Computed values

Formula	Space group	Method	Result
AsCdPd	I4/mmm	DFT-r2SCAN	cell volume (Z = 4) 226.7 Å³
KCr2O4	C2/m	DFT-PBE	cell volume V (14 atoms) 189.1 Å³; volume per atom 13.51 Å³
Si3As4	I-43d	LAK	volume of the unit cell 625.5 Å³; number of formula units Z 4
Cd3Th	P63/mmc	DFT-PBEsol	unit cell volume (8 atoms) 191.5 Å³
AlS6Si2Tl	P1	r2SCAN+rVV10	unit cell volume (Z = 1) 223.7 Å³
GeLa	P21/m	PET-MAD-S 1.6 (machine-learned potential)	unit cell volume (Z = 2) 106.9 Å³; volume per atom 26.72 Å³
Li2Pb2Te3	R-3m	HSE06+D3	volume of the conventional unit cell (hexagonal axes, 21 atoms) 584.9 Å³
N2NbTa	P-6m2	DFT-PBEsol	unit cell volume 127.8 Å³; number of formula units Z 3
AsSY	P4/nmm	DFT-r2SCAN	conventional cell volume 124.0 Å³; number of formula units Z 2
As2CdP2Sn2Zn	C2	DFT-r2SCAN	conventional cell volume 405.7 Å³; number of atoms in the cell 16
CKN5O2	Cc	SevenNet-l3i5 (machine-learned potential)	conventional cell volume (36 atoms) 538.3 Å³
O5Ta2	Pmmn	DFT-PBE	unit cell volume (Z = 2) 198.4 Å³